Computed values

formula & symmetry & functional & calculated direct band gap with SOC [eV] \\
\hline
KLuW2O8 & C2/c & r²SCAN & 3.96 \\
CdH6IrLi & F-43m & r²SCAN & 4.06 \\
C5H22B11NSn & P-1 & r2SCAN+rVV10 & 3.67 \\